Compound  Symmetry  Method  Remark  Result
amorphous aluminum strontium titanium oxide (Sr/(Al+Sr+Ti) = 0.32, Ti/(Al+Sr+Ti) = 0.18)  -  r²SCAN+rVV10  a learned potential made the glass  Cahill-Pohl minimum thermal conductivity at 300 K 0.95 W/(m K); Cahill-Pohl minimum thermal conductivity at high temperature 1.1 W/(m K); longitudinal speed of sound 5.38 km/s; transverse speed of sound 2.86 km/s
Sc2CuO  No. 160  r2SCAN  -  volume 15 Å³/atom
Al9Nb2Ta  No. 12  PBEsol  -  density of states within about 0.4 eV of the Fermi level 0.177 states/eV per atom
CuPd4Mg3  No. 166  r2SCAN  -  mean interband ε2 from 800 to 2500 nm 29